Al7P2AsSb4 (space group R3m)
functional: PET-MAD-S 1.6 (machine-learned potential)
volume of the unit cell (hexagonal axes, 42 atoms): 1085 Å³
volume per atom: 25.83 Å³

NbMg2N3 (space group Cmc21)
functional: r²SCAN
volume of the unit cell (Z = 4): 315.6 Å³